Calculated properties

the Ni-Pt-Ag compound NiPt5Ag2 (No. 139) was studied in r2SCAN meta-GGA, where its on-site magnetic moment m_Ni equals 1.08 Bohr magnetons.